First-principles data

When YScNpO6 in P-31c is calculated with r2SCAN+U, the E_hull is 36 meV per atom and the crystal density is 6.26 g/cm^3.
We ran r²SCAN on MgZrMo3O12 in Pna2_1, #33 and found that its E_hull is 0.0 meV per atom, its E_coh is 5.96 eV atom⁻¹ and its crystal density is 3.25 g/cm^3.
When Au(O2)F4 in P-1, #2 is calculated with r2SCAN+rVV10, the E_hull is 10 meV per atom, the E_coh is 2.65 eV atom⁻¹, the crystal density is 5.07 g/cm^3 and the energy of formation including the spin-orbit interaction is -0.803 eV atom⁻¹.
We ran r2SCAN+rVV10 on K2GeP2 in Ibam, #72 and found that its E_hull is 0.0 meV per atom, its E_coh is 3.09 eV atom⁻¹ and its crystal density is 2.54 g/cm^3.
When Li5CrBr4Cl4 in Cmmm, #65 is calculated with r2SCAN+U, the E_hull is 12 meV per atom and the crystal density is 3.12 g/cm^3.
We ran r2SCAN+rVV10 on Li3CePa2Te6 in C2/m and found that its E_hull is 45 meV per atom, its E_coh is 4.33 eV atom⁻¹, its crystal density is 6.53 g/cm^3 and its energy of formation including the spin-orbit interaction is -1.161 eV atom⁻¹.
We ran r²SCAN on Rb3NpF6 in C2, #5 and found that its E_hull is 53 meV per atom, its E_coh is 4.57 eV atom⁻¹, its crystal density is 4.55 g/cm^3 and its energy of formation including the spin-orbit interaction is -3.356 eV atom⁻¹.
We ran r2SCAN+rVV10 on C32H34B2N4O4 in P-1, #2 and found that its E_hull is 167 meV per atom, its E_coh is 5.07 eV atom⁻¹ and its crystal density is 1.35 g/cm^3.
We ran r2SCAN+rVV10 on C20H24As2Cl2O4S4 in P-1, #2 and found that its E_hull is 181 meV per atom, its E_coh is 4.54 eV atom⁻¹ and its crystal density is 1.83 g/cm^3.
When CsPuP2S7 in P21/c is calculated with r2SCAN+rVV10, the E_hull is 0.0 meV per atom, the E_coh is 4.04 eV atom⁻¹, the crystal density is 3.86 g/cm^3 and the energy of formation including the spin-orbit interaction is -1.018 eV atom⁻¹.
When BaZn(CN2)2 in Pbca is calculated with r²SCAN, the E_hull is 0.0 meV per atom, the E_coh is 5.32 eV atom⁻¹ and the crystal density is 3.84 g/cm^3.
We ran r2SCAN+rVV10 on Lu2ZnSe4 in Fd-3m, #227 and found that its E_hull is 29 meV per atom, its E_coh is 4.80 eV atom⁻¹ and its crystal density is 6.86 g/cm^3.